First-principles data

Q: What does DFT-r2SCAN give for ZrAgSn in P6₃mc?
A: The conventional cell volume (Z = 2) is 124.3 Å³ and the volume per atom is 20.72 Å³.